Calculated properties

tetragonal intermetallic Ti3MoRu2 [P4/mmm, #123] by HSE (remark: doubtful: it includes the strain energy of another functional's geometry) → enthalpy of formation -0.66 eV atom⁻¹
tetragonal Rb2SnCl4I2 [I4/mmm, #139] by WC (remark: doubtful: it includes the strain energy of another functional's geometry) → enthalpy of formation -1.46 eV atom⁻¹
Sc3Bi2Te [Fddd] by r2SCAN+rVV10 → enthalpy of formation -1.02 eV atom⁻¹
orthorhombic AlAsO4 [Cmmm, #65] by HSE → enthalpy of formation -2.04 eV atom⁻¹ [experiment: AlAsO4 (P3121): formation enthalpy = -1431.1 kJ/mol, or -2.4721 eV/atom (298.15 K)]
monoclinic intermetallic Fe3CoGa [Cm, #8] by r²SCAN → enthalpy of formation -0.12 eV atom⁻¹
chalcopyrite CuAlS2 by r²SCAN → enthalpy of formation -0.97 eV atom⁻¹
rhombohedral rubidium magnesium neptunium fluoride Rb2Mg3NpF12 [R-3m, #166] by r²SCAN → enthalpy of formation -3.68 eV atom⁻¹
orthorhombic intermetallic NbRhZn [Imm2, #44] by r²SCAN → enthalpy of formation -0.37 eV atom⁻¹